With band alignment (HSE06, as a correction to r2SCAN), we obtain for the (0001) facet of trigonal potassium yttrium silver oxide KY<sub>2</sub>AgO<sub>4</sub> (space group P-3m1, no. 164) (against: InP) (remark: about 3.5 eV more on a face of like energy) a valence-band discontinuity ΔE<sub>v</sub> seen by holes from InP (HSE06 hybrid functional) of -3.97 eV and a minimum band offset relative to InP (HSE06) of -3.97 eV.